Computed values

calcite-type cadmium carbonate by r2SCAN -> energy of formation -1.51 eV per atom [measured: formation enthalpy -761 kJ/mol, or -1.5775 eV/atom (298 K)]
α-alumina, La at the Al position adjacent to La at the Al position by PBE0 -> transition level above valence band (+2/+1) 0.91 eV, transition level above valence band (+1/0) 1.44 eV, transition level above valence band (0/-1) 8.44 eV
Mn2V (I4/mmm) by MACE-MPA-0 (machine-learned potential) -> lowest optical phonon at the zone centre (negative if imaginary) 182.5 cm⁻¹
Ga5N3P2 (R3m) by PBEsol -> lowest optical phonon at the zone centre (negative if imaginary) 60.44 cm⁻¹
BaAg5Ga2 (Immm) by r2SCAN -> states at the Fermi level per eV per atom of its element (Ba 5d) 0.65, states at the Fermi level per eV per atom of its element (Ag 4d) 0.062, states at the Fermi level per eV per atom of its element (Ga 4s) 0.069, states at the Fermi level per eV per atom of its element (Ga 4p) 0.79
V2ZrC2 (Immm) by r2SCAN -> resistivity at 300 K 17.6 μΩ cm
HfUAcS6 (P-31c) by r²SCAN+rVV10 -> field gradient Vzz (Ac) -0.104 ×10²¹ V/m², field gradient's asymmetry (Ac) 0.24, field gradient Vzz (Hf) -4.69 ×10²¹ V/m², field gradient's asymmetry (Hf) 0.00, quadrupole coupling size (Hf) 382 MHz, highest NQR line (Hf) 81.9 MHz
Au2RhLa (I4/mmm) by HSE06 -> bulk modulus 119 GPa
cubic strontium germanate by r2SCAN (remark: without LO-TO splitting) -> top optical phonon 616 cm⁻¹
MgCu2 on AlN(0001) by r²SCAN with HSE06 band edges (remark: this method failed its lab check) -> electron barrier 2.87 eV, hole barrier 2.74 eV
NiLaGe3 (Cmmm) by r2SCAN -> volume 19.4 Å³ per atom
CsAcC2O6 (C2/c) by r2SCAN -> energy above hull 0.0 meV/atom, cohesive energy 5.97 eV/atom, density 4.76 g/cm³, formation energy with spin-orbit coupling -2.321 eV/atom